First-principles data

Within r2SCAN, beta-Ge3N4 (P63/m) is found to have a compression modulus of 199 GPa. As measured, Ge3N4 (P63/m) has a bulk modulus of 218 GPa (β).